Simulation summary

At the HSE level, full-Heusler Sr2AuBi shows a calculated bandgap of 0.7 eV.